First-principles data

At the GFN1-xTB (tight binding) level, NbWSSe₃ (P3m1, No. 156) (-1.6% biaxial strain in the (0001) plane) (remark: doubtful: it relaxed to a cell whose proportions differ from the given one's by over 8%) shows an electronic density of states near the Fermi level (within about 0.2 eV) of 0.799 states/eV per atom, an elastic strain energy of 4.731 meV/atom and an average in-plane stress (σxx + σyy)/2 (tensile > 0) of -2.696 GPa.